{"compound": "Hg₂NpO₄", "space_group": "P-1", "method": "r2SCAN+rVV10", "hole density-of-states effective mass [m_e]": 1.7, "hole effective density of states (Nv) at 300 K [cm⁻³]": 5.7e+19, "energy separation to the next valence band of the same spin [eV]": 0.19}
{"compound": "C₆H₅Ag₂BrO₅S", "space_group": "P2₁/c", "method": "r2SCAN+rVV10", "hole density-of-states effective mass [m_e]": 4.1, "hole effective density of states (Nv) at 300 K [cm⁻³]": 2.1e+20, "E(VB) − E(VB−1) [eV]": 0.00}
{"compound": "Na₂Pb₂O₃", "space_group": "C2/m", "method": "r2SCAN+rVV10", "hole density-of-states effective mass [m_e]": 4.4, "hole effective density of states (Nv) at 300 K [cm⁻³]": 2.3e+20, "E(VB) − E(VB−1) [eV]": 1.14}
{"compound": "CaHAsO₄·H₂O", "space_group": "Pbcn", "method": "r2SCAN+rVV10", "hole density-of-states effective mass [m_e]": 15, "hole effective density of states (Nv) at 300 K [cm⁻³]": 1.5e+21, "E(VB) − E(VB−1) [eV]": 0.00}
{"compound": "LiNpCl₆", "space_group": "C2/m", "method": "r2SCAN+rVV10", "hole density-of-states effective mass [m_e]": 7.7, "hole effective density of states (Nv) at 300 K [cm⁻³]": 5.4e+20, "energy separation to the next valence band of the same spin [eV]": 0.31}
{"compound": "Pb₃In₂Cl₈", "space_group": "C2/m", "method": "r2SCAN+rVV10", "hole density-of-states effective mass [m_e]": 0.90, "hole effective density of states (Nv) at 300 K [cm⁻³]": 2.1e+19, "E(VB) − E(VB−1) [eV]": 0.40}
{"compound": "Yb(IO₃)₃·2H₂O", "space_group": "P-1", "method": "r2SCAN+rVV10", "hole density-of-states effective mass [m_e]": 7.5, "hole effective density of states (Nv) at 300 K [cm⁻³]": 5.1e+20, "energy separation to the next valence band of the same spin [eV]": 0.01, "absolute energy difference between the majority- and minority-spin VBMs [eV]": 0.06}
{"compound": "alpha-Bi₂O₂(SeO₃)", "space_group": "Aem2", "method": "r2SCAN+rVV10", "hole density-of-states effective mass [m_e]": 3.5, "hole effective density of states (Nv) at 300 K [cm⁻³]": 1.6e+20, "E(VB) − E(VB−1) [eV]": 0.09}
{"compound": "C₁₈H₂₆N₂O₂₀Yb₂", "space_group": "P-1", "method": "r2SCAN+rVV10", "hole density-of-states effective mass [m_e]": 10, "hole effective density of states (Nv) at 300 K [cm⁻³]": 8.3e+20, "energy separation to the next valence band of the same spin [eV]": 0.00, "absolute energy difference between the majority- and minority-spin VBMs [eV]": 0.18}
{"compound": "ZrSeS", "space_group": "Pmn2₁", "method": "r2SCAN+rVV10", "hole density-of-states effective mass [m_e]": 1.4, "hole effective density of states (Nv) at 300 K [cm⁻³]": 4.2e+19, "E(VB) − E(VB−1) [eV]": 0.00}
{"compound": "In2(C2O4)(SeO3)2·4H2O", "space_group": "P-1", "method": "r2SCAN+rVV10", "hole density-of-states effective mass [m_e]": 4.1, "hole effective density of states (Nv) at 300 K [cm⁻³]": 2.1e+20, "E(VB) − E(VB−1) [eV]": 0.31}
{"compound": "Cu₂MnBr₈", "space_group": "P-1", "method": "r2SCAN+U+rVV10", "hole density-of-states effective mass [m_e]": 7.2, "hole effective density of states (Nv) at 300 K [cm⁻³]": 4.8e+20, "energy separation to the next valence band of the same spin [eV]": 0.01}
{"compound": "BiGaAl₂S₆", "space_group": "C2/c", "method": "r2SCAN+rVV10", "hole density-of-states effective mass [m_e]": 2.8, "hole effective density of states (Nv) at 300 K [cm⁻³]": 1.1e+20, "E(VB) − E(VB−1) [eV]": 0.12}
{"compound": "SnSO₄", "space_group": "Pnma", "method": "r2SCAN+rVV10", "hole density-of-states effective mass [m_e]": 3.1, "hole effective density of states (Nv) at 300 K [cm⁻³]": 1.4e+20, "E(VB) − E(VB−1) [eV]": 0.00}
{"compound": "Mn2VO9", "space_group": "P21", "method": "r2SCAN+U+rVV10", "hole density-of-states effective mass [m_e]": 9.7, "hole effective density of states (Nv) at 300 K [cm⁻³]": 7.6e+20, "energy separation to the next valence band of the same spin [eV]": 0.00}
{"compound": "Sr(OH)I·4H2O", "space_group": "P-1", "method": "r2SCAN+rVV10", "hole density-of-states effective mass [m_e]": 6.7, "hole effective density of states (Nv) at 300 K [cm⁻³]": 4.4e+20, "E(VB) − E(VB−1) [eV]": 0.39}
{"compound": "C₈H₈BiCl₃N₄", "space_group": "P-1", "method": "r2SCAN+rVV10", "hole density-of-states effective mass [m_e]": 2.9, "hole effective density of states (Nv) at 300 K [cm⁻³]": 1.2e+20, "E(VB) − E(VB−1) [eV]": 0.18}